Calculated properties

AFQMC predicts that CsAsSTe (R3m) has a cohesive energy of 2.780 eV/atom.

r²SCAN+rVV10 gives Ba4PdI4 (C2/m) a cohesive energy of 3.64 eV/atom and a calculated density of 4.79 g cm⁻³.